Crystal	Space group	Method	Result
tetragonal Hf5ScRu4Ga2	I4/mmm	PET-OMAD-S (machine-learned potential)	unit-cell volume (24 atoms) 406.0 Å³; volume per atom 16.92 Å³
rock-salt SrTe	Fm-3m	DFT-PBEsol	unit-cell volume (Z = 4) 288.3 Å³; volume per atom 36.04 Å³
triclinic Ra2MoO5	P1	DFT-HSE06	unit-cell volume 678.4 Å³; number of formula units Z 4
trigonal KAsTeO6	P312	r²SCAN+rVV10	unit-cell volume (9 atoms) 129.2 Å³
C16H6S6	C2/c	PET-MAD-S 1.6+D3(BJ) (machine-learned potential)	unit-cell volume 1415 Å³; number of atoms in the cell 112
monoclinic ZnGa2Te2Se2	C2	DFT-PBEsol	unit-cell volume 373.6 Å³; number of formula units Z 2
tetragonal CaTcRuP2	I-4m2	DFT-r2SCAN	unit-cell volume 164.4 Å³; number of atoms in the cell 10
monoclinic Sn3CdZnSe5	Cm	PET-MAD-S 1.6 (machine-learned potential)	unit-cell volume (Z = 2) 509.2 Å³; volume per atom 25.46 Å³
tetragonal Sr2Ni4GeP3	P-4m2	DFT-r2SCAN	unit-cell volume 157.4 Å³; number of formula units Z 1
tetragonal scandium orthoniobate	P-4m2	PET-OMat-S (machine-learned potential)	unit-cell volume (Z = 1) 65.86 Å³
Ba2Pd2As	Immm	DFT-r2SCAN	unit-cell volume 256.5 Å³; number of formula units Z 2
tetragonal chromium(III) vanadate	I41md	SevenNet-0 (machine-learned potential)	unit-cell volume 248.7 Å³; number of formula units Z 4